First-principles data

Compound	Space group	System	Method	Remark	Result
ordered Hf$_{0.5}$Zr$_{0.5}$O$_{2}$	Pc, monoclinic	substitutional Si impurity at the Hf site complexed with a substitutional Ta impurity at the Hf site, ordered alloy	HSE06	-	binding energy (positive if they attract) (Si_Hf(+1) + Ta_Hf(+1) → Si_Hf–Ta_Hf(+2)) 0.13 eV; binding energy (positive if they attract) (Si_Hf(0) + Ta_Hf(+1) → Si_Hf–Ta_Hf(+1)) 0.38 eV; binding energy (positive if they attract) (Si_Hf(-1) + Ta_Hf(0) → Si_Hf–Ta_Hf(-1)) 0.35 eV
4H-SiC	P6$_{3}$mc, hexagonal	C-on-Si antisite defect complexed with a substitutional S impurity at the C site	HSE06	C_Si–S_C can rearrange into a lower defect	binding energy (positive if they attract) (C_Si(0) + S_C(+1) → C_Si–S_C(+1)) 1.90 eV; binding energy (positive if they attract) (C_Si(0) + S_C(0) → C_Si–S_C(0)) 2.32 eV